When BaNi2(PO4)2 (R-3) is calculated with r²SCAN+U, the average second-order on-site IFC of Ba atoms is 72 N/m, the average second-order on-site IFC of Ni atoms is 211 N/m, the average second-order on-site IFC of P atoms is 979 N/m and the average second-order on-site IFC of O atoms is 329 N/m.
We ran r²SCAN+rVV10 on CuC6O4N8H4 (P-1) and found that its average second-order on-site IFC of Cu atoms is 198 N/m, its average second-order on-site IFC of C atoms is 861 N/m, its average second-order on-site IFC of O atoms is 390 N/m, its average second-order on-site IFC of N atoms is 681 N/m and its average second-order on-site IFC of H atoms is 235 N/m.
We ran r²SCAN+rVV10 on silver(II) nitrate (Ag(NO3)2) (P21/c) and found that its average second-order on-site IFC of Ag atoms is 168 N/m, its average second-order on-site IFC of N atoms is 892 N/m and its average second-order on-site IFC of O atoms is 382 N/m.
We ran r²SCAN+rVV10 on HgBeTe2 (Cm) and found that its average second-order on-site IFC of Hg atoms is 72 N/m, its average second-order on-site IFC of Be atoms is 88 N/m and its average second-order on-site IFC of Te atoms is 121 N/m.
We ran r²SCAN+rVV10 on GaAlSe3 (Cc) and found that its average second-order on-site IFC of Ga atoms is 157 N/m, its average second-order on-site IFC of Al atoms is 173 N/m and its average second-order on-site IFC of Se atoms is 136 N/m.
We ran r2SCAN on YNi2Ge2 (I4/mmm) and found that its average second-order on-site IFC of Y atoms is 94 N/m, its average second-order on-site IFC of Ni atoms is 119 N/m and its average second-order on-site IFC of Ge atoms is 170 N/m.
When Co2O(PO4) (C2/c) is calculated with r²SCAN+U, the average second-order on-site IFC of Co atoms is 214 N/m, the average second-order on-site IFC of P atoms is 971 N/m and the average second-order on-site IFC of O atoms is 314 N/m.
When KZnP (P63/mmc) is calculated with r2SCAN, the average second-order on-site IFC of K atoms is 33 N/m, the average second-order on-site IFC of Zn atoms is 111 N/m and the average second-order on-site IFC of P atoms is 132 N/m.
When GaMoF6 (R-3) is calculated with r²SCAN+U, the average second-order on-site IFC of Ga atoms is 365 N/m, the average second-order on-site IFC of Mo atoms is 423 N/m and the average second-order on-site IFC of F atoms is 146 N/m.
We ran r²SCAN+U on Al4VO7 (Cmcm) and found that its average second-order on-site IFC of Al atoms is 456 N/m, its average second-order on-site IFC of V atoms is 182 N/m and its average second-order on-site IFC of O atoms is 298 N/m.
We ran r2SCAN on Sm3NiGaS7 (P63) and found that its average second-order on-site IFC of Sm atoms is 123 N/m, its average second-order on-site IFC of Ni atoms is 83 N/m, its average second-order on-site IFC of Ga atoms is 198 N/m and its average second-order on-site IFC of S atoms is 121 N/m.
When cubic antiperovskite Mg3SbN is calculated with r2SCAN, the average second-order on-site IFC of Mg atoms is 98 N/m, the average second-order on-site IFC of Sb atoms is 108 N/m and the average second-order on-site IFC of N atoms is 159 N/m.
We ran r²SCAN+rVV10 on ordered In0.875Al0.125As (F-43m) and found that its average second-order on-site IFC of In atoms is 135 N/m, its average second-order on-site IFC of Al atoms is 133 N/m and its average second-order on-site IFC of As atoms is 155 N/m.
We ran r2SCAN on lithium bifluoride (LiHF2) (R-3m) and found that its average second-order on-site IFC of Li atoms is 59 N/m, its average second-order on-site IFC of H atoms is 104 N/m and its average second-order on-site IFC of F atoms is 149 N/m.
When Zn3BeTe4 (I-42m) is calculated with r²SCAN+rVV10, the average second-order on-site IFC of Zn atoms is 91 N/m, the average second-order on-site IFC of Be atoms is 95 N/m and the average second-order on-site IFC of Te atoms is 132 N/m.
We ran r²SCAN+rVV10 on CsCu3S2 (P-3m1) and found that its average second-order on-site IFC of Cs atoms is 30 N/m, its average second-order on-site IFC of Cu atoms is 118 N/m and its average second-order on-site IFC of S atoms is 162 N/m.
When Zr3V3C (Fd-3m) is calculated with r2SCAN, the average second-order on-site IFC of Zr atoms is 154 N/m, the average second-order on-site IFC of V atoms is 95 N/m and the average second-order on-site IFC of C atoms is 173 N/m.
We ran r2SCAN on perovskite SrIrO3 (Pnma) and found that its average second-order on-site IFC of Sr atoms is 129 N/m, its average second-order on-site IFC of Ir atoms is 462 N/m and its average second-order on-site IFC of O atoms is 165 N/m.
We ran r²SCAN+rVV10 on silver chromium thiophosphate (AgCrP2S6) (P2/c) and found that its average second-order on-site IFC of Ag atoms is 26 N/m, its average second-order on-site IFC of Cr atoms is 186 N/m, its average second-order on-site IFC of P atoms is 376 N/m and its average second-order on-site IFC of S atoms is 161 N/m.
We ran r²SCAN+rVV10 on Cs2NpBr6 (Fm-3m) and found that its average second-order on-site IFC of Cs atoms is 18 N/m, its average second-order on-site IFC of Np atoms is 237 N/m and its average second-order on-site IFC of Br atoms is 56 N/m.
We ran r²SCAN+rVV10 on strontium bromide (SrBr2) (Pnma) and found that its average second-order on-site IFC of Sr atoms is 72 N/m and its average second-order on-site IFC of Br atoms is 48 N/m.
We ran r²SCAN+rVV10 on BaLaCuSe2S (Cmcm) and found that its average second-order on-site IFC of Ba atoms is 65 N/m, its average second-order on-site IFC of La atoms is 136 N/m, its average second-order on-site IFC of Cu atoms is 46 N/m, its average second-order on-site IFC of Se atoms is 90 N/m and its average second-order on-site IFC of S atoms is 98 N/m.
When NaClO4·2H2O (P-1) is calculated with r²SCAN+rVV10, the average second-order on-site IFC of Na atoms is 64 N/m, the average second-order on-site IFC of H atoms is 287 N/m, the average second-order on-site IFC of Cl atoms is 1324 N/m and the average second-order on-site IFC of O atoms is 427 N/m.
When tripotassium sodium disulfate (K3Na(SO4)2) (P-3m1) is calculated with r2SCAN, the average second-order on-site IFC of K atoms is 44 N/m, the average second-order on-site IFC of Na atoms is 55 N/m, the average second-order on-site IFC of S atoms is 1244 N/m and the average second-order on-site IFC of O atoms is 349 N/m.